First-principles data

HgBeTe2 (space group Pmc2_1) was studied in r2SCAN+rVV10, where its cv at 298 K equals 0.196 J/(g K).
Within r2SCAN+rVV10, C14H14CoN2O8 (space group P-1) is found to have a cv at 298 K of 0.986 J/(g K).
Within r2SCAN meta-GGA, BaMn2O4(O2)2 (space group Fddd) is found to have a cv at 298 K of 0.536 J/(g K).
InVF3 (space group Pm-3m) was studied in r2SCAN+U, where its cv at 298 K equals 0.506 J/(g K).
Li3BS3 (space group Pnma) was studied in r2SCAN meta-GGA, where its cv at 298 K equals 1.10 J/(g K).
Ni2V2O7 (space group C2/m) was studied in r2SCAN+U, where its cv at 298 K equals 0.619 J/(g K).
NaLiSiF6 (space group P312) was studied in r2SCAN meta-GGA, where its cv at 298 K equals 0.988 J/(g K).
Within r2SCAN meta-GGA, ZnMoO4 (space group P2_1/c) is found to have a cv at 298 K of 0.500 J/(g K).
Within r2SCAN meta-GGA, cubic Y2O3 (space group Ia-3) is found to have a cv at 298 K of 0.445 J/(g K).
Within r2SCAN+rVV10, Tl4HgI6 (space group P4/mnc) is found to have a cv at 298 K of 0.153 J/(g K).